First-principles data

With r²SCAN + SOC, we obtain for monoclinic NaP$_2$ [C2/m, monoclinic] a valence-band spin-splitting energy of 0.00 meV, a linear spin-splitting coefficient for holes of 0.00 eV Å, a CB spin splitting of 0.00 meV and a conduction-band spin-splitting constant α of 0.00 eV Å.
Calculations on rhombohedral Ru$_3$Nb$_2$Si$_2$ [R3m, rhombohedral] with r²SCAN yield an elastic modulus c$_{11}$ of 390 GPa, an elastic modulus c$_{12}$ of 164 GPa, an elastic modulus c$_{13}$ of 165 GPa, an elastic modulus c$_{33}$ of 366 GPa, an elastic modulus c$_{44}$ of 93.6 GPa and an elastic modulus c$_{14}$ of -1.9 GPa.
Calculations on Se in place of Si at the interface of NiSi2(111) on Si(111), type B (1.95×10¹⁴ per cm²) with HSE (remark: an idealized interface; the same calculation in r2SCAN failed its lab check) yield an energy on the substitutional site in the interior of Si relative to the main interface site of 1.23 eV, a ΔE (substituting for Si in Si atomic layer 3, relative to the main interface site) of 0.82 eV, an energy with respect to the main interfacial site when replacing silicon in the first atomic layer of NiSi$_2$ of 0.00 eV and a substitutional impurity energy on the silicon site in the bulk region of NiSi$_2$, referenced to the principal interface site of 1.31 eV.
With r²SCAN, we obtain for tetragonal Ir$_2$BaBP [I4mm, tetragonal] an elastic modulus c$_{11}$ of 265 GPa, an elastic modulus c$_{12}$ of 110 GPa, an elastic modulus c$_{13}$ of 47.9 GPa, an elastic modulus c$_{33}$ of 128 GPa, an elastic modulus c$_{44}$ of 38.1 GPa and an elastic modulus c$_{66}$ of 142 GPa.
Calculations on La2Co2Cu [Immm] with r²SCAN + SOC yield a m$_{orb}$(Co) for M ∥ a of 0.071 Bohr magnetons.
Calculations on CuO [P42/mmc] (at 300 K) with r²SCAN yield a median free path of the heat carriers of 94 nm, a median group velocity of heat-carrying phonons of 4.4 km s⁻¹ and a median relaxation time of heat-carrying phonons of 21 ps.
Calculations on (Al$_2$O$_3$)$_{0.418}$(TiO$_2$)$_{0.411}$(HfO$_2$)$_{0.17}$ glass with r²SCAN+rVV10 (remark: a learned potential made the glass) yield a κ$_{min}$ (Cahill-Pohl, 300 K) of 1.2 W/(m K), a Cahill–Pohl κ$_{min}$(T → ∞) of 1.5 W/(m K), a compressional wave velocity of 6.53 km s⁻¹ and a v$_T$ of 3.45 km s⁻¹.
With r²SCAN, we obtain for orthorhombic ZnCu$_5$Pd$_6$ [Cmmm, orthorhombic] an average volume of palladium atoms by Bader partitioning of 15.7 Å^3, an average volume of copper atoms by Bader partitioning of 10.9 Å^3 and an average volume of zinc atoms by Bader partitioning of 10.7 Å^3.
In the lab, Al (Fm-3m) shows a resistivity of 2.65 μΩ cm (fcc, 300 K). With GGA-PBEsol, we obtain for Al a bulk resistivity at room temperature of 2 μΩ cm.
With Boltzmann equation in the hybrid HSE06, we obtain for tetragonal BeCd$_3$Se$_4$ [I$\bar{4}$2m, tetragonal] a ratio of coherences' conductivity κ$_C$ to total lattice thermal conductivity at 300 K (Boltzmann equation, HSE06) of 1.72 %, a ratio of maximum to minimum directional lattice thermal conductivity at 300 K from the Boltzmann transport equation with HSE06 of 1.10, a smallest eigenvalue of κ$_{lat}$ (HSE06, phonon BTE, T = 300 K) of 5.32 W/(m K), a HSE06 mean relative line width of the phonon modes at 300 K from the Peierls-Boltzmann equation of 1.00 % and an orientation-averaged phonon thermal conductivity at 300 K calculated with the HSE06 hybrid functional of 5.66 W/(m K).
Calculations on Nb2Ir2InBi [I-42d] with r²SCAN yield a magnitude of the In quadrupole coupling constant of 18.5 MHz, a highest zero-field quadrupole resonance frequency of the In nuclei of 3.08 MHz, a V$_{zz}$(Bi) of 3.71 ×10²¹ V/m², a Bi quadrupolar asymmetry parameter η$_Q$ of 0.00, a magnitude of the Bi quadrupole coupling constant of 37.9 MHz and a highest zero-field quadrupole resonance frequency of the Bi nuclei of 6.31 MHz.
Calculations on Mg2InAlF8 [C2/m] with r²SCAN + SOC yield a valence-band spin-splitting energy of 0.00 meV, a linear spin-splitting coefficient for holes of 0.00 eV Å, a CB spin splitting of 0.00 meV and a conduction-band spin-splitting constant α of 0.00 eV Å.
With HSE, we obtain for TmYO2(OH)2 [Pm] (remark: 4f levels left out) a theoretical E$_{gap}$ of 5.8 eV.
With r²SCAN, we obtain for tetragonal Fe$_2$CaP$_2$ [I4/mmm, tetragonal] (remark: In frozen waves, with the same functional and other k-points, the mode nearest to the one at 183 cm⁻¹ lies at 165, so that frequency is doubtful) a percent a-axis strain at 1% volumetric strain of 0.10 and a % change in c per 1% change in cell volume of 0.80.
With r²SCAN, we obtain for the (010) facet of monoclinic IrEu$_2$LiO$_6$ [P2$_1$/c, monoclinic] (top layer O, then O) an isotropic part of the surface stress tensor (positive for tension) of 0.1 N/m.
With r²SCAN, we obtain for tetragonal BaSm₂PdO₅ [P4/mbm] an average Ba vibrational frequency ω$_{av}$ of 93 cm^-1, an average Sm vibrational frequency ω$_{av}$ of 143 cm^-1, an average Pd vibrational frequency ω$_{av}$ of 212 cm^-1 and an average O vibrational frequency ω$_{av}$ of 375 cm^-1.